We ran DFT (PBE) on NaLaC2O6 (space group Pmc21) and found that its total spin moment is 0.00 μB/formula unit.
We ran r2SCAN meta-GGA on MnO2 (manganese(IV) oxide) (space group P-31m) and found that its total spin moment is 0.00 μB/formula unit.
We ran r2SCAN meta-GGA on Ti2MgCaN4 (space group R-3m) and found that its total spin moment is 0.00 μB/formula unit.
When InHf3B (space group Pm-3m) is calculated with DFT (PBEsol), the total spin moment is 0.00 μB/formula unit.
When Fe2P2O7 (space group P21/c) is calculated with PBEsol+U (remark: other calculations of this phase find no net moment), the total spin moment is 8.00 μB/formula unit.
When NbZr3O3NS4 (space group P21) is calculated with r2SCAN meta-GGA, the total spin moment is 0.00 μB/formula unit.
We ran r2SCAN meta-GGA on Ga4Sc3O10 (space group R-3m) and found that its total spin moment is 0.00 μB/formula unit.
When LiTaSiO5 (space group Cc) is calculated with PBE0, the total spin moment is 0.00 μB/formula unit.
When NbV (space group Pm-3m) is calculated with r2SCAN meta-GGA, the total spin moment is 0.00 μB/formula unit.
We ran BEEF-vdW on GaCo2Ge (space group Fm-3m) and found that its total spin moment is 1.25 μB/formula unit.
We ran N12 on MnSe (space group R-3m) and found that its total spin moment is 0.00 μB/formula unit.
We ran r2SCAN meta-GGA on L12 TiAl3 (space group Pm-3m) and found that its total spin moment is 0.00 μB/formula unit.
When Hf2PbO6 (space group P42/mnm) is calculated with r2SCAN meta-GGA, the total spin moment is 0.00 μB/formula unit.
We ran r2SCAN+U on Pd2NiF6 (space group P312) and found that its total spin moment is 2.00 μB/formula unit.
We ran r2SCAN meta-GGA on V2W10N13 (space group I4/mmm) and found that its total spin moment is 0.00 μB/formula unit.
When GeS (germanium(II) sulfide) (space group P213) is calculated with r2SCAN+rVV10, the total spin moment is 0.00 μB/formula unit.
When MnFe64Si63 (space group Pm-3m) is calculated with r2SCAN meta-GGA (remark: the magnetic order is undecided), the total spin moment is 4.55 μB/formula unit.
We ran r2SCAN meta-GGA on RhYGe3 (space group I4mm) and found that its total spin moment is 0.00 μB/formula unit.
When Cu3MgSc2 (space group P4/mmm) is calculated with r2SCAN meta-GGA, the total spin moment is 0.00 μB/formula unit.
When Zr6RhPb2 (space group P-62m) is calculated with r2SCAN meta-GGA, the total spin moment is 0.00 μB/formula unit.
We ran rSCAN on MnCs2Cl4Br2 (space group I4/mmm) (remark: other calculations of this phase find no net moment) and found that its total spin moment is 3.00 μB/formula unit.
We ran BEEF-vdW on RhPdTe2 (space group P-3m1) and found that its total spin moment is 0.00 μB/formula unit.
When Cu2In2HfSnO8 (space group Imm2) is calculated with DFT (PBEsol), the total spin moment is 0.34 μB/formula unit.
When Au3KS2 (space group R-3m) is calculated with HSEsol, the total spin moment is 0.00 μB/formula unit.